Computed values

N-type carriers in Cl$_6$Rb$_3$Sc in Fm$\bar{3}$m was studied in r2SCAN+SOC, where its highest power factor normalised by the relaxation time at 300 K equals 17 ×10¹⁰ W/(m K² s), its highest power factor normalised by the relaxation time at 600 K equals 16 ×10¹⁰ W/(m K² s) and its highest power factor normalised by the relaxation time at 900 K equals 14 ×10¹⁰ W/(m K² s).
Within r²SCAN, BLi$_3$O in Immm is found to have a magnetic moment per atom of 0.00 μB per atom.
As$_2$Ba$_3$Na$_3$P in P$\bar{6}$2m was studied in r2SCAN+rVV10 shifted to the HSE06 gap, where its calculated absorption threshold measured from the band-gap energy equals 0.20 eV, its direct-transition absorption onset at α = 10 × 10⁴ cm⁻¹ equals 2.24 eV, its linear absorption coefficient (direct transitions, 589 nm) equals 6.6 per μm and its photovoltaic efficiency limit of a 0.5 μm film from direct optical transitions equals 26.7 %.
Within r²SCAN, Cu$_5$Sn in C2 is found to have an average volume per atom of 13.1 Å³/atom.
Within r2SCAN+rVV10, C$_{10}$H$_{14}$FN$_5$O$_5$ in P2$_1$ is found to have an average electron effective mass of 15.00 mₑ.
Within r2SCAN+rVV10, CaCuMnTe$_3$ in P2$_1$/m is found to have a stiffness matrix element C$_{11}$ of 44.7 GPa, a stiffness matrix element C$_{12}$ of 37.0 GPa, a stiffness matrix element C$_{13}$ of 31.4 GPa, a stiffness matrix element C$_{22}$ of 82.9 GPa, a stiffness matrix element C$_{23}$ of 31.0 GPa and a stiffness matrix element C$_{33}$ of 47.9 GPa.
the Cu$_3$Sn (001) [Pmmn]/PtSn (10$\bar{1}$0) [P6$_3$/mmc] interface was studied in r2SCAN+rVV10, where its work of separation per unit area equals 2.23 J m-2, its minimum interfacial distance equals 2.71 Å and its Φ(film) − Φ(substrate) equals 0.16 eV.
Within BEEF-vdW, Au$_4$In$_3$Sb in I4/mmm is found to have an electronic density of states near the Fermi level (within about 0.2 eV) of 0.412 states/eV per atom.
HNSr in I4mm was studied in r²SCAN, where its calculated bandgap energy equals 2.27 eV.
Within PET-OMat-S (machine-learned potential), GeN$_4$SiZn$_2$ in I$\bar{4}$2m (-2% uniaxial strain along [001]) is found to have an average volume per atom of 11.0 Å³/atom.
AsGa$_3$P$_4$Sb$_2$ in R3m was studied in GGA-PBEsol, where its ΔE$_f$ equals -0.06 eV per atom.
RuY$_2$Zn$_6$ in P$\bar{3}$m1 was studied in r²SCAN (remark: metallic, and in good metals electrons carry most of the heat), where its K/G equals 4.17, its v$_l$ equals 4.20 km/s, its shear wave velocity equals 1.79 km/s, its mean sound speed equals 2.02 km/s, its Debye temperature θ$_D$ equals 233 K and its κ$_{ph}$,min equals 0.65 W/m-K.
Within r²SCAN, Ag$_2$InMn$_2$S$_6$ in C2/m is found to have a free-carrier plasma frequency of 1.77 eV, an RMS Fermi velocity of 2.81 ×10⁵ m/s, a product of resistivity and mean free path of 48.1 ×10⁻¹⁶ Ω m², a minimum plasma frequency of 1.30 eV, a highest plasma frequency ω$_p$ in any direction of 1.98 eV and a best-axis ρλ of 39.7 ×10⁻¹⁶ Ω m².
HgNi$_2$Pt$_8$Zn in I4/mmm was studied in MACE-MPA-0 (machine-learned potential), where its ΔE$_f$ equals -0.10 eV per atom.
CoRhSnZr in F$\bar{4}$3m was studied in r²SCAN, where its N(E$_F$) equals 0.16 per eV per atom.
Within r²SCAN, barium metasilicate (BaSiO$_3$) in P2$_1$2$_1$2$_1$ is found to have a largest longitudinal piezoelectric stress constant of 0.14 C/m², a maximum longitudinal piezoelectric strain coefficient of 1.7 pC/N, a largest shear piezoelectric strain coefficient of 7.4 pC/N, a magnitude of d$_h$ of 0.0 pC/N, a maximum longitudinal piezoelectric voltage coefficient of 15.4 mV m/N and a max. thickness-mode k² of 0.2 %.
MnSe$_4$SiTl$_2$ in I$\bar{4}$2m was studied in r2SCAN+rVV10, where its average volume per atom equals 25.9 Å³/atom.
The (110) face of AgCaSr in C2/m (12.1 Å film) was studied in PET-OMat-S (machine-learned potential), where its E$_{surf}$ equals 0.48 J m-2.
Pd$_4$Y$_3$Zn$_2$ in C2/m was studied in r²SCAN, where its Pd–Zn nearest-neighbor distance equals 2.51 Å and its Y–Pd nearest-neighbor distance equals 2.91 Å.
FeNpO$_8$Sc$_2$ in Cmmm was studied in r2SCAN+U, where its ΔE$_f$ equals -2.97 eV per atom.
Positive charge carriers (holes) in BiGaO$_5$Zr in C2/c was studied in r2SCAN+SOC, where its Seebeck coefficient S at T = 600 K and doping concentration 1e+18 cm⁻³ equals 633 μV K⁻¹, its Seebeck coefficient S at T = 600 K and doping concentration 1e+19 cm⁻³ equals 436 μV K⁻¹, its Seebeck coefficient S at T = 600 K and doping concentration 1e+20 cm⁻³ equals 249 μV K⁻¹ and its Seebeck coefficient S at T = 600 K and doping concentration 1e+21 cm⁻³ equals 116 μV K⁻¹.
Within HSE06+SOC, positive charge carriers (holes) in cubic LAO in Pm$\bar{3}$m is found to have a highest power factor normalised by the relaxation time at 300 K of 37 ×10¹⁰ W/(m K² s), a highest power factor normalised by the relaxation time at 600 K of 86 ×10¹⁰ W/(m K² s) and a highest power factor normalised by the relaxation time at 900 K of 120 ×10¹⁰ W/(m K² s).
Within r2SCAN with HSE06 band edges, a Mg$_3$Ir gate electrode on a-SiO$_2$ (remark: a learned potential made the glass; doubtful) is found to have a p-type SBH of 6.022 eV.
FeMn$_2$Ti in F$\bar{4}$3m was studied in r2SCAN+SOC, where its μ₀M_spin equals 0.44 T.